HgAsP (space group P3m1) | r2SCAN + SOC (remark: The undoped crystal's own electrons and holes change the coefficient by 10 μV/K or more up to 10¹⁹ per cm³ at 600 K and up to 10¹⁹ at 900 K, and the second set's often at heavier doping and lower temperature too. Those values, of which some even have their sign reversed, hang on the gap, and on giving electrons and holes the same relaxation time. r2SCAN usually makes a gap too narrow. HSE06 gives these bands a gap of 0.61 eV) | carrier concentration n = p in the undoped material at 300 K: 3.9e+15 cm^-3 | carrier concentration n = p in the undoped material at 600 K: 8.8e+17 cm^-3 | carrier concentration n = p in the undoped material at 900 K: 7.2e+18 cm^-3
ordered CdSnSb$_{0.5}$P$_{1.5}$ (space group C2) | HSE06 + SOC | carrier concentration n = p in the undoped material at 600 K: 3.6e+15 cm^-3 | carrier concentration n = p in the undoped material at 900 K: 1.1e+17 cm^-3
TeSe$_2$ (space group P$\bar{3}$m1) | HSE06 + SOC | carrier concentration n = p in the undoped material at 300 K: 1.4e+17 cm^-3 | carrier concentration n = p in the undoped material at 600 K: 2.7e+18 cm^-3 | carrier concentration n = p in the undoped material at 900 K: 1.1e+19 cm^-3
ErAgPb (space group P-62m) | r2SCAN + SOC (remark: The undoped crystal's own electrons and holes change the coefficient by 10 μV/K or more up to 10²⁰ per cm³ at 300 K, up to 10²¹ at 600 K and up to 10²¹ at 900 K, and the second set's often at heavier doping and lower temperature too. Those values, of which some even have their sign reversed, hang on the overlap, and on giving electrons and holes the same relaxation time. r2SCAN can close a real gap. In the DFT code and without spin-orbit coupling, HSE06 gives these bands no gap) | carrier concentration n = p in the undoped material at 300 K: 2.3e+20 cm^-3 | carrier concentration n = p in the undoped material at 600 K: 2.8e+20 cm^-3 | carrier concentration n = p in the undoped material at 900 K: 3.6e+20 cm^-3
high-pressure orthorhombic FeP$_4$ | HSE06 + SOC | carrier concentration n = p in the undoped material at 900 K: 2e+15 cm^-3
SnMgAg$_2$Te$_4$ (space group I$\bar{4}$2m) | r2SCAN + SOC (remark: The undoped crystal's own electrons and holes change the coefficient by 10 μV/K or more up to 10¹⁹ per cm³ at 600 K and up to 10¹⁹ at 900 K, and the second set's often at heavier doping and lower temperature too. Those values, of which some even have their sign reversed, hang on the gap, and on giving electrons and holes the same relaxation time. r2SCAN usually makes a gap too narrow. HSE06 gives these bands a gap of 0.64 eV) | carrier concentration n = p in the undoped material at 300 K: 1.8e+16 cm^-3 | carrier concentration n = p in the undoped material at 600 K: 1e+18 cm^-3 | carrier concentration n = p in the undoped material at 900 K: 7.3e+18 cm^-3
TbSF (space group P4/nmm) | r2SCAN + SOC | carrier concentration n = p in the undoped material at 900 K: 2.7e+15 cm^-3
Cu2ZrSe3 (space group C2/m) | r2SCAN + SOC (remark: The undoped crystal's own electrons and holes change the coefficient by 10 μV/K or more up to 10¹⁸ per cm³ at 600 K and up to 10¹⁹ at 900 K, and the second set's often at heavier doping and lower temperature too. Those values, of which some even have their sign reversed, hang on the gap, and on giving electrons and holes the same relaxation time. r2SCAN usually makes a gap too narrow) | carrier concentration n = p in the undoped material at 300 K: 9.3e+14 cm^-3 | carrier concentration n = p in the undoped material at 600 K: 5.6e+17 cm^-3 | carrier concentration n = p in the undoped material at 900 K: 6.9e+18 cm^-3
SnHgCu$_2$S$_4$ (space group Pmn2$_1$) | r2SCAN + SOC (remark: The undoped crystal's own electrons and holes change the coefficient by 10 μV/K or more up to 10¹⁹ per cm³ at 300 K, up to 10²⁰ at 600 K and up to 10²⁰ at 900 K, and the second set's often at heavier doping and lower temperature too. Those values, of which some even have their sign reversed, hang on the gap, and on giving electrons and holes the same relaxation time. r2SCAN usually makes a gap too narrow. HSE06 gives these bands a gap of 0.74 eV) | carrier concentration n = p in the undoped material at 300 K: 1.3e+18 cm^-3 | carrier concentration n = p in the undoped material at 600 K: 6.8e+18 cm^-3 | carrier concentration n = p in the undoped material at 900 K: 1.8e+19 cm^-3
Cr$_2$ScAgO$_8$ (space group I$\bar{4}$m2) | HSE06 + SOC | carrier concentration n = p in the undoped material at 900 K: 6.8e+15 cm^-3
In$_2$TeSe$_2$ (space group I4$_1$md) | r2SCAN + SOC | carrier concentration n = p in the undoped material at 900 K: 1.5e+15 cm^-3
AuCuTeSe$_3$ (space group P2$_1$/m) | r2SCAN + SOC (remark: The undoped crystal's own electrons and holes change the coefficient by 10 μV/K or more up to 10¹⁹ per cm³ at 300 K, up to 10²⁰ at 600 K and up to 10²⁰ at 900 K, and the second set's often at heavier doping and lower temperature too. Those values, of which some even have their sign reversed, hang on the gap, and on giving electrons and holes the same relaxation time. r2SCAN usually makes a gap too narrow. HSE06 gives these bands a gap of 0.37 eV) | carrier concentration n = p in the undoped material at 300 K: 4.9e+18 cm^-3 | carrier concentration n = p in the undoped material at 600 K: 2.2e+19 cm^-3 | carrier concentration n = p in the undoped material at 900 K: 5.4e+19 cm^-3
AgP$_2$ (space group P2$_1$/c) | HSE06 + SOC | carrier concentration n = p in the undoped material at 600 K: 2.5e+14 cm^-3 | carrier concentration n = p in the undoped material at 900 K: 3.2e+16 cm^-3
Sb$_2$TeSe$_2$ (space group R$\bar{3}$m) | HSE06 + SOC | carrier concentration n = p in the undoped material at 300 K: 2.2e+14 cm^-3 | carrier concentration n = p in the undoped material at 600 K: 1.7e+17 cm^-3 | carrier concentration n = p in the undoped material at 900 K: 2.6e+18 cm^-3
monoclinic GeP (space group C2/m) | r2SCAN + SOC (remark: The undoped crystal's own electrons and holes change the coefficient by 10 μV/K or more up to 10¹⁹ per cm³ at 900 K, and the second set's often at heavier doping and lower temperature too. Those values hang on the gap, and on giving electrons and holes the same relaxation time. r2SCAN usually makes a gap too narrow. HSE06 gives these bands a gap of 1.10 eV) | carrier concentration n = p in the undoped material at 600 K: 5.6e+16 cm^-3 | carrier concentration n = p in the undoped material at 900 K: 1.3e+18 cm^-3
half-Heusler PtYSb | r2SCAN + SOC (remark: The undoped crystal's own electrons and holes change the coefficient by 10 μV/K or more up to 10¹⁸ per cm³ at 600 K and up to 10¹⁹ at 900 K, and the second set's often at heavier doping and lower temperature too. Those values hang on the gap, and on giving electrons and holes the same relaxation time. HSE06 gives these bands a gap of 0.58 eV) | carrier concentration n = p in the undoped material at 300 K: 8.8e+15 cm^-3 | carrier concentration n = p in the undoped material at 600 K: 7.2e+17 cm^-3 | carrier concentration n = p in the undoped material at 900 K: 6e+18 cm^-3
Y$_3$NTe$_3$ (space group P2$_1$/c) | r2SCAN + SOC | carrier concentration n = p in the undoped material at 900 K: 3.5e+16 cm^-3
SrSn3Te4 (space group P4/mmm) | HSE06 + SOC | carrier concentration n = p in the undoped material at 300 K: 3.2e+15 cm^-3 | carrier concentration n = p in the undoped material at 600 K: 3.2e+17 cm^-3 | carrier concentration n = p in the undoped material at 900 K: 2.8e+18 cm^-3
OSSb2Se (space group C2/m, no. 12) | HSE06 + SOC | carrier concentration n = p in the undoped material at 900 K: 1.1e+16 cm^-3
SnMgYb (space group P$\bar{6}$2m) | r2SCAN + SOC (remark: The undoped crystal's own electrons and holes change the coefficient by 10 μV/K or more up to 10²¹ per cm³ at 300 K, up to 10²¹ at 600 K and up to 10²¹ at 900 K, and the second set's often at heavier doping and lower temperature too. Those values, of which some even have their sign reversed, hang on the overlap, and on giving electrons and holes the same relaxation time. r2SCAN can close a real gap; The holes are so heavy that they may hop rather than move in bands, which the calculation assumes) | carrier concentration n = p in the undoped material at 300 K: 3.3e+20 cm^-3 | carrier concentration n = p in the undoped material at 600 K: 1.2e+21 cm^-3 | carrier concentration n = p in the undoped material at 900 K: 2.4e+21 cm^-3
Bi$_2$Sr$_3$ (space group R$\bar{3}$) | r2SCAN + SOC (remark: The undoped crystal's own electrons and holes change the coefficient by 10 μV/K or more up to 10¹⁸ per cm³ at 300 K, up to 10¹⁹ at 600 K and up to 10¹⁹ at 900 K, and the second set's often at heavier doping and lower temperature too. Those values hang on the gap, and on giving electrons and holes the same relaxation time. r2SCAN usually makes a gap too narrow. HSE06 gives these bands a gap of 0.25 eV) | carrier concentration n = p in the undoped material at 300 K: 2.4e+17 cm^-3 | carrier concentration n = p in the undoped material at 600 K: 3.9e+18 cm^-3 | carrier concentration n = p in the undoped material at 900 K: 1.6e+19 cm^-3
AsSeI (space group P2$_1$/c) | r2SCAN + SOC | carrier concentration n = p in the undoped material at 900 K: 2.3e+16 cm^-3
BeCdTe$_2$ (space group Cm) | r2SCAN + SOC | carrier concentration n = p in the undoped material at 900 K: 3.2e+14 cm^-3
ordered MgSnAs$_{1.5}$P$_{0.5}$ (space group C2) | r2SCAN + SOC | carrier concentration n = p in the undoped material at 600 K: 1.7e+14 cm^-3 | carrier concentration n = p in the undoped material at 900 K: 1.8e+16 cm^-3